Computed values

formula	method	shortest interatomic distance across the interface [Å]	interface dipole potential step ΔV [eV]
P4/mmm TiAl(001) on R3m GeTe(11-20)	r2SCAN+rVV10	2.48	0.12
P4/mmm CoPt(100) on P42/nmc HfO2(100)	r2SCAN+rVV10	1.94	1.03
hexagonal Ru7B3(0001)/trigonal GST(0001)	r2SCAN+rVV10	2.62	0.24
cubic HoRh(110)/tetragonal tin dioxide (110)	r2SCAN+rVV10	2.00	-2.04